ordered Rb$_{0.5}$Li$_{0.5}$GaH$_4$ [#148]; r²SCAN + SOC; magnitude of the valence-band spin splitting 0.00 meV; k-linear spin-splitting coefficient of the valence band 0.00 eV Å; conduction-band spin splitting 0.00 meV; spin-splitting coefficient α$_{CB}$ 0.00 eV Å
C$_2$H$_6$Ag$_2$N$_{12}$ [#15]; r²SCAN + SOC; magnitude of the valence-band spin splitting 0.00 meV; k-linear spin-splitting coefficient of the valence band 0.00 eV Å; conduction-band spin splitting 0.00 meV; spin-splitting coefficient α$_{CB}$ 0.00 eV Å
Tl3As2Br9 [Cm]; r²SCAN + SOC; magnitude of the valence-band spin splitting 34 meV; conduction-band spin splitting 0.00 meV; spin-splitting coefficient α$_{CB}$ 0.06 eV Å
C$_{10}$H$_9$BrO$_5$ [#2]; r²SCAN + SOC; magnitude of the valence-band spin splitting 0.00 meV; k-linear spin-splitting coefficient of the valence band 0.00 eV Å; conduction-band spin splitting 0.00 meV; spin-splitting coefficient α$_{CB}$ 0.00 eV Å
AgInS$_4$Zn$_2$ [#121]; r²SCAN + SOC; magnitude of the valence-band spin splitting 0.00 meV; conduction-band spin splitting 0.00 meV
O$_3$PRb$_3$S [#161]; r²SCAN + SOC; magnitude of the valence-band spin splitting 0.00 meV; conduction-band spin splitting 0.00 meV
SiSe2 [Cmc21]; r²SCAN + SOC; magnitude of the valence-band spin splitting 1 meV; conduction-band spin splitting 0.00 meV
TlTaOCl4 [C2]; r²SCAN + SOC; magnitude of the valence-band spin splitting 0.00 meV; conduction-band spin splitting 0.00 meV; spin-splitting coefficient α$_{CB}$ 0.07 eV Å
K2Mg2BiSb [P4mm]; r²SCAN + SOC; magnitude of the valence-band spin splitting 0.00 meV; conduction-band spin splitting 0.00 meV; spin-splitting coefficient α$_{CB}$ 0.14 eV Å
AuLaSTe [#57]; r²SCAN + SOC; magnitude of the valence-band spin splitting 0.00 meV; k-linear spin-splitting coefficient of the valence band 0.00 eV Å; conduction-band spin splitting 0.00 meV; spin-splitting coefficient α$_{CB}$ 0.00 eV Å
1T-PtS2 [P-3m1]; r²SCAN + SOC; magnitude of the valence-band spin splitting 0.00 meV; k-linear spin-splitting coefficient of the valence band 0.00 eV Å; conduction-band spin splitting 0.00 meV; spin-splitting coefficient α$_{CB}$ 0.00 eV Å
Cl$_6$CsSbSr [#149]; r²SCAN + SOC; magnitude of the valence-band spin splitting 2 meV; conduction-band spin splitting 260 meV
RbLa2Ti2NbO10 [P4mm]; r²SCAN + SOC; magnitude of the valence-band spin splitting 0.00 meV; conduction-band spin splitting 0.00 meV
CaCl$_2$·H$_2$O [#62]; r²SCAN + SOC; magnitude of the valence-band spin splitting 0.00 meV; k-linear spin-splitting coefficient of the valence band 0.00 eV Å; conduction-band spin splitting 0.00 meV; spin-splitting coefficient α$_{CB}$ 0.00 eV Å
PbO [Fmm2]; r²SCAN + SOC; magnitude of the valence-band spin splitting 0.00 meV; conduction-band spin splitting 120 meV
KHgIBr2 [P21/m]; r²SCAN + SOC; magnitude of the valence-band spin splitting 0.00 meV; k-linear spin-splitting coefficient of the valence band 0.00 eV Å; conduction-band spin splitting 0.00 meV; spin-splitting coefficient α$_{CB}$ 0.00 eV Å
Pb2RuO5 [I4mm]; r²SCAN + SOC; magnitude of the valence-band spin splitting 65 meV; k-linear spin-splitting coefficient of the valence band 0.30 eV Å; conduction-band spin splitting 73 meV
F$_{14}$Sb$_2$Xe [#2]; r²SCAN + SOC; magnitude of the valence-band spin splitting 0.00 meV; k-linear spin-splitting coefficient of the valence band 0.00 eV Å; conduction-band spin splitting 0.00 meV; spin-splitting coefficient α$_{CB}$ 0.00 eV Å
Cs3Y2(NH2)9 [R-3c]; r²SCAN + SOC; magnitude of the valence-band spin splitting 0.00 meV; k-linear spin-splitting coefficient of the valence band 0.00 eV Å; conduction-band spin splitting 0.00 meV; spin-splitting coefficient α$_{CB}$ 0.00 eV Å
C$_{16}$H$_{11}$N$_3$O$_2$ [#2]; r²SCAN + SOC; magnitude of the valence-band spin splitting 0.00 meV; k-linear spin-splitting coefficient of the valence band 0.00 eV Å; conduction-band spin splitting 0.00 meV; spin-splitting coefficient α$_{CB}$ 0.00 eV Å
Zn3GeTe2F6 [C2]; r²SCAN + SOC; magnitude of the valence-band spin splitting 7 meV; k-linear spin-splitting coefficient of the valence band 0.30 eV Å; conduction-band spin splitting 0.00 meV
cubic pyrochlore Ge$_2$O$_7$Sc$_2$; r²SCAN + SOC; magnitude of the valence-band spin splitting 0.00 meV; k-linear spin-splitting coefficient of the valence band 0.00 eV Å; conduction-band spin splitting 0.00 meV; spin-splitting coefficient α$_{CB}$ 0.00 eV Å
CoO$_6$ScSr$_3$ [#167]; r²SCAN + SOC; magnitude of the valence-band spin splitting 0.00 meV; k-linear spin-splitting coefficient of the valence band 0.00 eV Å; conduction-band spin splitting 0.00 meV; spin-splitting coefficient α$_{CB}$ 0.00 eV Å
BeGa$_2$La$_2$O$_7$ [#113]; r²SCAN + SOC; magnitude of the valence-band spin splitting 0.00 meV; k-linear spin-splitting coefficient of the valence band 0.08 eV Å; conduction-band spin splitting 0.00 meV
Co$_2$NbSb$_2$Sc [#31]; r²SCAN + SOC; magnitude of the valence-band spin splitting 0.00 meV; k-linear spin-splitting coefficient of the valence band 0.11 eV Å; conduction-band spin splitting 0.00 meV; spin-splitting coefficient α$_{CB}$ 0.09 eV Å
K$_8$Sb$_2$Te [#71]; r²SCAN + SOC; magnitude of the valence-band spin splitting 0.00 meV; k-linear spin-splitting coefficient of the valence band 0.00 eV Å; conduction-band spin splitting 0.00 meV; spin-splitting coefficient α$_{CB}$ 0.00 eV Å
O$_{12}$Rb$_2$Si$_4$U [#2]; r²SCAN + SOC; magnitude of the valence-band spin splitting 0.00 meV; k-linear spin-splitting coefficient of the valence band 0.00 eV Å; conduction-band spin splitting 0.00 meV; spin-splitting coefficient α$_{CB}$ 0.00 eV Å
ordered AuIn$_{0.5}$Al$_{0.5}$Te$_2$ [#82]; r²SCAN + SOC; magnitude of the valence-band spin splitting 1 meV; k-linear spin-splitting coefficient of the valence band 0.25 eV Å; conduction-band spin splitting 7 meV; spin-splitting coefficient α$_{CB}$ 1.1 eV Å
O$_8$PbSr$_2$V$_2$ [#160]; r²SCAN + SOC; magnitude of the valence-band spin splitting 8 meV; conduction-band spin splitting 290 meV
C$_4$H$_{16}$As$_2$N$_2$O$_8$ [#14]; r²SCAN + SOC; magnitude of the valence-band spin splitting 0.00 meV; k-linear spin-splitting coefficient of the valence band 0.00 eV Å; conduction-band spin splitting 0.00 meV; spin-splitting coefficient α$_{CB}$ 0.00 eV Å
Ba$_3$Nb$_4$O$_{21}$Ti$_4$ [#15]; r²SCAN + SOC; magnitude of the valence-band spin splitting 0.00 meV; k-linear spin-splitting coefficient of the valence band 0.00 eV Å; conduction-band spin splitting 0.00 meV; spin-splitting coefficient α$_{CB}$ 0.00 eV Å
CsSbH2Br8 [P-1]; r²SCAN + SOC; magnitude of the valence-band spin splitting 0.00 meV; k-linear spin-splitting coefficient of the valence band 0.00 eV Å; conduction-band spin splitting 0.00 meV; spin-splitting coefficient α$_{CB}$ 0.00 eV Å